First-principles data

[harmonic phonons (r2SCAN+U, with PBEsol+U's Born charges)] MgMo2O4 (Fd-3m): ratio of the lowest phonon gap's upper edge to its lower (1 if there is no gap) by r2SCAN+U = 1.06, zero-point energy by r2SCAN+U = 68.8 meV per atom, vibrational entropy at 298 K by r2SCAN+U = 121.1 J/(mol K), harmonic heat capacity at 298 K by r2SCAN+U = 131.6 J/(mol K)
[r2SCAN meta-GGA] B8 BeTe: energy above hull = 568 meV/atom, cohesive energy = 2.93 eV/atom, states at Fermi level = 0.11 per eV per atom, unenhanced Sommerfeld coefficient = 0.54 mJ/(mol K²), density = 5.84 g/cm³, formation energy with spin-orbit coupling = 0.110 eV/atom [lab value: BeTe (F-43m): cohesive energy = 661 kJ/mol (heats of formation); BeTe (zincblende, F-43m): density = 5.09 g/cm³ (calculated (X-ray) density)]
[r2SCAN+U] CuCo3(PO4)4 (Pm): vibrational entropy (50 K) = 22 J/(mol K), vibrational entropy (100 K) = 86 J/(mol K), vibrational entropy (200 K) = 238 J/(mol K), vibrational entropy (298 K) = 377 J/(mol K), vibrational entropy (600 K) = 698 J/(mol K), vibrational entropy (1000 K) = 979 J/(mol K)
[r2SCAN meta-GGA] Ba3PdAg3 (C2/m): energy above hull = 25 meV/atom, cohesive energy = 3.03 eV/atom, states at Fermi level = 0.60 per eV per atom, unenhanced Sommerfeld coefficient = 9.87 mJ/(mol K²), density = 6.13 g/cm³
[r2SCAN meta-GGA] Nb3Mo5 (Imm2): energy above hull = 14 meV/atom, cohesive energy = 6.04 eV/atom, states at Fermi level = 0.49 per eV per atom, unenhanced Sommerfeld coefficient = 9.28 mJ/(mol K²), density = 9.59 g/cm³
[PBEsol+DMFT] GdCoSi3 (Fmm2): electronic heat capacity coefficient γ = 3.920 mJ/(mol K²)
[PBEsol+DMFT] VSnTiS6 (Cm): electronic heat capacity coefficient γ = 23.283 mJ/(mol K²)
[r2SCAN meta-GGA] Sr2IrO4 (I4/mmm): energy above hull = 26 meV/atom, cohesive energy = 5.33 eV/atom, states at Fermi level = 0.30 per eV per atom, unenhanced Sommerfeld coefficient = 4.97 mJ/(mol K²), density = 7.40 g/cm³, formation energy with spin-orbit coupling = -2.197 eV/atom [lab value: Sr2IrO4 (I41/acd): Sommerfeld coefficient = 7 mJ/(mol K²) (single crystal, fit of C(T) over 10-50 K, specific heat)]